Calculated properties

## AgIn2SbTe2 (space group Cmc21), Te on Sb's site
hybrid DFT (HSE06) results
transition level above valence band (+1/0): 0.47 eV
transition level below conduction band (+1/0): 0.00 eV